Calculated properties

Crystal, Space group, Functional, Result
orthorhombic Y5ZrPt6, Immm, DFT (r2SCAN), "Y 4d orbital occupancy per atom 2.0; yttrium 4d band centre (filled states only, Fermi level at zero) -3.02 eV; Zr 4d orbital occupancy per atom 2.9; zirconium 4d band centre (filled states only, Fermi level at zero) -3.30 eV; Pt 5d orbital occupancy per atom 9.0; platinum 5d band centre (filled states only, Fermi level at zero) -3.59 eV"
tetragonal Sr2Pt4AgZn3, P-4m2, DFT (r2SCAN), colour parameter L* 79; CIELAB a* 0.00; colour coordinate b* 4; CIELAB chroma C* 4
monoclinic Y6PN2S3, C2/m, DFT (r2SCAN), Re εr at 633 nm wavelength -0.84; imaginary part of the relative permittivity at 633 nm 2.7
tetragonal Fr8Au5S, I-4, DFT (r2SCAN), mean atomic volume 46.0 Å3/atom